Calculated properties

DFT-HSE06 gives Ca on Zr's site next to Ca on Zr's site in monoclinic ZrO2 in P21/c (remark: the host may rearrange around Ca_Zr–Ca_Zr(-2); the host may rearrange around Ca_Zr(0)) a binding energy of the complex for Ca_Zr (q = -2) + Ca_Zr (q = 0) -> (Ca_Zr-Ca_Zr) (q = -2) (energy released on pairing) of 0.80 eV. DFT-HSE06 predicts that a missing Al atom complexed with a F-on-O substitution in alpha-Al2O3 in No. 167 (remark: v_Al can rearrange into a lower defect) has a binding energy of the complex for Fermi energy at mid-gap (energy released on pairing) of 1.83 eV, a binding energy of the complex for Fermi energy at the conduction band edge (energy released on pairing) of 0.66 eV and a binding energy of the complex for neutral pair from neutral constituents (energy released on pairing) of 8.13 eV. DFT-HSE06 predicts that a S-on-As substitution complexed with a B-on-Ga substitution in GaAs has a binding energy of the complex for Fermi energy at the valence band edge (energy released on pairing) of -0.38 eV, a binding energy of the complex for Fermi energy at mid-gap (energy released on pairing) of -0.38 eV, a binding energy of the complex for Fermi energy at the conduction band edge (energy released on pairing) of -0.22 eV and a binding energy of the complex for neutral pair from neutral constituents (energy released on pairing) of -0.22 eV. DFT-HSE06 gives a Sc-on-Hf substitution complexed with a La-on-Hf substitution in ZrHfO4 in No. 7 (compositionally ordered alloy) a binding energy of the complex for Fermi energy at mid-gap (energy released on pairing) of -0.09 eV and a binding energy of the complex for Fermi energy at the conduction band edge (energy released on pairing) of -0.09 eV.